According to r2SCAN, Al3AsGa2N4 [Imm2] has a cell volume of 254.9 Å³, a number of formula units Z of 2 and a volume per atom of 12.75 Å³.